{"formula": "triclinic C14H34CuN4O18S2", "sg": "P-1, triclinic", "xc": "r2SCAN+rVV10 shifted to the HSE06 gap", "index of refraction at 589 nm along a principal axis tilted 16° from a": 1.48, "n at 589 nm along the indicatrix axis 17° from the crystallographic c axis": 1.64, "refractive index for 589 nm light polarised at an angle of 27° to the b-axis": 1.71}
{"formula": "trigonal KCeCr2O8", "sg": "P-3m1, trigonal", "xc": "r2SCAN+U shifted to the HSE06 gap", "n⊥c (λ = 589 nm)": 1.90, "real part of the refractive index for E ∥ c at 589 nm": 1.98}
{"formula": "monoclinic Ca2ScMoO6", "sg": "C2/m, monoclinic", "xc": "r2SCAN+U shifted to the HSE06 gap", "n at 589 nm along the indicatrix axis 37° from the crystallographic c axis": 2.29, "refractive index for 589 nm light polarised at an angle of 29° to the b-axis": 2.29, "index of refraction at 589 nm along a principal axis tilted 12° from a": 2.38}
{"formula": "monoclinic YTeO4F", "sg": "C2/m, monoclinic", "xc": "r2SCAN shifted to the HSE06 gap", "RI at 589 nm (along b)": 1.70, "index of refraction at 589 nm along a principal axis tilted 28° from a": 1.79, "n at 589 nm along the indicatrix axis 45° from the crystallographic c axis": 1.80}
{"formula": "trigonal CsNaB2Cl8", "sg": "P-3, trigonal", "xc": "r2SCAN+rVV10 shifted to the HSE06 gap", "n⊥c (λ = 589 nm)": 1.71, "real part of the refractive index for E ∥ c at 589 nm": 1.70}
{"formula": "monoclinic cesium pentaborate", "sg": "P21/c, monoclinic", "xc": "r2SCAN shifted to the HSE06 gap", "RI at 589 nm (along b)": 1.54, "RI at 589 nm (close to the ab-plane normal)": 1.56, "index of refraction at 589 nm along a principal axis tilted 5° from a": 1.60}
{"formula": "orthorhombic TlErF4", "sg": "Cmcm, orthorhombic", "xc": "r2SCAN shifted to the HSE06 gap", "n (E ∥ a, λ = 589 nm)": 1.61, "RI at 589 nm (along b)": 1.62, "real part of the refractive index for E ∥ c at 589 nm": 1.60}
{"formula": "NaGdHgF6", "sg": "P3", "xc": "r2SCAN shifted to the HSE06 gap", "n⊥c (λ = 589 nm)": 1.64, "real part of the refractive index for E ∥ c at 589 nm": 1.65}
{"formula": "monoclinic C14H19NO2", "sg": "P21, monoclinic", "xc": "r2SCAN+rVV10 shifted to the HSE06 gap", "index of refraction at 589 nm along a principal axis tilted 47° from a": 1.58, "RI at 589 nm (along b)": 1.75, "n at 589 nm along the indicatrix axis 27° from the crystallographic c axis": 1.84}
{"formula": "triclinic C30H39N3O7", "sg": "P1, triclinic", "xc": "r2SCAN+rVV10 shifted to the HSE06 gap", "refractive index for 589 nm light polarised at an angle of 54° to the b-axis": 1.57, "index of refraction at 589 nm along a principal axis tilted 33° from a": 1.69, "n at 589 nm along the indicatrix axis 28° from the crystallographic c axis": 1.71}
{"formula": "monoclinic Ac(CN2)Br", "sg": "P21/m, monoclinic", "xc": "r2SCAN shifted to the HSE06 gap", "RI at 589 nm (along b)": 1.94, "RI at 589 nm (close to the ab-plane normal)": 1.97, "index of refraction at 589 nm along a principal axis tilted 9° from a": 2.38}
{"formula": "monoclinic Li2UGeTe4", "sg": "P2/m, monoclinic", "xc": "r2SCAN+rVV10 shifted to the HSE06 gap", "RI at 589 nm (along b)": 2.96, "index of refraction at 589 nm along a principal axis tilted 33° from a": 3.47, "n at 589 nm along the indicatrix axis 14° from the crystallographic c axis": 4.21}